Simulation summary

MgCu2-type ScAl2 by WC => conventional cell volume (Z = 8) 428.6 Å³
Ir2CuPd (F222) by DFT-HSE06 => unit cell volume (16 atoms) 217.7 Å³, volume per atom 13.61 Å³
Cs3BAs2 (C2/c) by DFT-r2SCAN => unit cell volume 873.1 Å³, number of atoms in the cell 24
La4AuGe (Pnma) by DFT-r2SCAN => unit cell volume 728.9 Å³, number of formula units Z 4, volume per atom 30.37 Å³
TaV2O6 (P1) by r2SCAN+U => unit-cell volume (9 atoms) 102.8 Å³
Cu2PbSnSeTe3 (Ama2) by DFT-PBEsol => unit cell volume (32 atoms) 957.5 Å³
Pd2GeSi (Pmc2_1) by DFT-PBE => unit cell volume 126.6 Å³, number of formula units Z 2
Ti2VC2N (I4mm) by PET-OMat-S (machine-learned potential) => cell volume (12 atoms) 115.4 Å³
NbAu2Ag (P4/mmm) by PET-OMat-S (machine-learned potential) => unit cell volume 71.19 Å³, number of atoms in the cell 4
hcp Zn by PW91 => unit cell volume (2 atoms) 28.96 Å³, volume per atom 14.48 Å³
TlHgSbTe3 (Cmc2_1) by r2SCAN+rVV10 => unit cell volume (Z = 4) 769.7 Å³
SrHfZrSnO6 (R3) by r2SCAN+rVV10 => volume of the unit cell (hexagonal axes, 30 atoms) 420.3 Å³
NaAuC2 (P4/mmm) by DFT-r2SCAN => volume of the unit cell 72.32 Å³, number of formula units Z 1
rock-salt CdO by DFT-r2SCAN => unit cell volume 105.3 Å³, number of atoms in the cell 8, volume per atom 13.17 Å³
Zr2WS2Se4 (P3m1) by rev-vdW-DF2 => cell volume V 201.3 Å³, number of formula units Z 1
MoTi2Al (Fm-3m) by r2SCAN+rVV10 => conventional cell volume 252.6 Å³, number of atoms in the cell 16
WO3 (P2_1/c) by PET-OMAD-S (machine-learned potential) => conventional cell volume 218.9 Å³, number of formula units Z 4
RbW2O6 (Pmma) by DFT-r2SCAN => unit-cell volume 249.3 Å³, number of atoms in the cell 18
Ca2HgCdSe4 (I-42m) by DFT-r2SCAN => conventional cell volume 514.4 Å³, number of formula units Z 2
Ca2ScTaO6 (P2_1/c) by DFT-r2SCAN => volume of the conventional unit cell (20 atoms) 243.8 Å³
TaO (P4/nmm) by DFT-PBEsol => unit cell volume 45.10 Å³, number of formula units Z 2, volume per atom 11.27 Å³
Ni2InBi (Immm) by DFT-PBE => unit-cell volume 141.9 Å³, number of atoms in the cell 8, volume per atom 17.74 Å³
Zr2TiNbN4 (I4/mmm) by SevenNet-0 (machine-learned potential) => cell volume 182.7 Å³, number of formula units Z 2, volume per atom 11.42 Å³
α-W2C (P-3m1) by DFT-r2SCAN => unit cell volume (3 atoms) 37.63 Å³